Computed values

With HSE06 with spin–orbit coupling, we obtain for Si1−xGex (x = 0.3125)/Si, (001) orientation, at the in-plane lattice constant of Si a CBM of the second layer relative to the first layer of -0.0993 eV, a VBM of the first layer relative to the second layer of 0.326 eV, a calculated band gap of the first layer of 0.896 eV and a calculated band gap of the second layer of 1.12 eV.
With r2SCAN+rVV10, we obtain for a-Si–Se (9 at.% Si and 91 at.% Se) (remark: a learned potential made the glass; this method failed its lab check; its conductivities tend to be low) an Allen-Feldman thermal conductivity at 100 K of 0.123 W m⁻¹ K⁻¹, an Allen-Feldman thermal conductivity at 150 K of 0.129 W m⁻¹ K⁻¹, an Allen-Feldman thermal conductivity at 200 K of 0.131 W m⁻¹ K⁻¹, an Allen-Feldman thermal conductivity at 250 K of 0.132 W m⁻¹ K⁻¹, an Allen-Feldman thermal conductivity at 400 K of 0.134 W m⁻¹ K⁻¹ and an Allen-Feldman thermal conductivity at 500 K of 0.134 W m⁻¹ K⁻¹.